Computed values

| Formula | Space group | Case | Theory | OH adsorption energy (r2SCAN) [eV] |
|---|---|---|---|---|
| monoclinic NbHf5C6 (131) | C2/m | slab: large | r2SCAN | -0.49 |